Simulation summary

At the HSE06+D3(BJ) level, a two-dimensional crystal of Mo1 Re1 S3 Te1 (Pmn2_1) (1-layer-thick film) shows a theoretical bandgap of 0.00 eV.

According to r²SCAN+rVV10 with HSE06 band edges, Sn vacancy in Pb3SnTe4 (P4/mmm) (in the growth that favours it most) has a formation energy at the VBM for charge state 0 of 0.28 eV, a formation energy at the VBM for charge state -1 of 0.28 eV and a formation energy at the VBM for charge state -2 of 0.29 eV.

According to DFT (r2SCAN), Y3Pd2Au3 intermetallic (P-62m) has a position of the reflectivity dip of 530 nm and a minimum reflectance of the dip of 42 %.

At the DFT-PBEsol level, As1 Ba2 Cs2 P1 (P4mm) (remark: without LO-TO splitting) shows a highest phonon wavenumber at q = 0 (without LO–TO splitting) of 183 cm-1.

At the DFT (r2SCAN) level, CuAu8Al2 intermetallic (P-1) shows an average Bader charge of Cu of 0.40 e, an average Bader charge of Au of -0.56 e and an average Bader charge of Al of 2.03 e.

According to r²SCAN+rVV10, C21H15ClO (Cc) has an average Bader charge of C of 0.02 e, an average Bader charge of H of 0.07 e, an average Bader charge of O of -1.19 e and an average Bader charge of Cl of -0.25 e.

According to DFT (r2SCAN), TaNb4S8 (P63/mmc) has a closest Nb–S contact distance of 2.45 angstrom and a closest Ta–S contact distance of 2.47 angstrom.

At the DFT (r2SCAN) level, the barium rhodium oxide Ba3Rh2O9 (R-3c) shows a maximum spin moment within an atomic sphere of 1.03 μ_B and an energy of the lowest competing magnetic order relative to the lowest altermagnetic order of -45 meV per magnetic atom.